DFT results

[r2SCAN meta-GGA] O₆ThTi₂ (No. 12): vib. entropy (50 K) = 15.3 J/(mol K), vib. entropy (100 K) = 45.9 J/(mol K), vib. entropy (200 K) = 116.1 J/(mol K), vib. entropy (298 K) = 177.3 J/(mol K), vib. entropy (600 K) = 311.4 J/(mol K), vib. entropy (1000 K) = 420.3 J/(mol K)
[PBEsol+DMFT] CoNi₂Ru₅ (No. 139): Sommerfeld coefficient γ = 60.584 mJ/(mol K²)
[r2SCAN meta-GGA] Ni₂PtRh₉ (No. 123): hull distance = 41 meV/atom, cohesive energy per atom = 5.31 eV/atom, density of states at the Fermi energy = 1.11 per eV per atom, Sommerfeld parameter γ from the bare DOS at E_F = 31.3 mJ/(mol K²), density = 12.71 g cm⁻³, ΔH_f (incl. SOC) = 0.014 eV/atom
[r2SCAN meta-GGA] GePd₈Sn₂ (No. 71): hull distance = 60 meV/atom, cohesive energy per atom = 4.38 eV/atom, density of states at the Fermi energy = 0.38 per eV per atom, Sommerfeld parameter γ from the bare DOS at E_F = 9.9 mJ/(mol K²), density = 10.81 g cm⁻³, ΔH_f (incl. SOC) = -0.449 eV/atom
[r2SCAN+rVV10] CuNaSbTe₃ (No. 11): hull distance = 46 meV/atom, cohesive energy per atom = 2.93 eV/atom, density of states at the Fermi energy = 0.40 per eV per atom, Sommerfeld parameter γ from the bare DOS at E_F = 5.64 mJ/(mol K²), density = 5.68 g cm⁻³, ΔH_f (incl. SOC) = -0.329 eV/atom
[r2SCAN meta-GGA] NiIn with 6/12 substitution of Ni atoms by Cu and 3/12 substitution of In atoms by Zn: ΔV/V on formation from the elements = -2.26 %, heat of formation (ΔH_form) = -0.127 eV/atom, E(compound) − E(competing phases) = 0.039 eV/atom
[PBEsol+DMFT] CrPt (No. 51), -3% biaxial strain in the (001) plane, other dimensions held: Sommerfeld coefficient γ = 12.432 mJ/(mol K²)
[PBEsol+DMFT] Al₃CuNi₂ (No. 164): Sommerfeld coefficient γ = 3.876 mJ/(mol K²)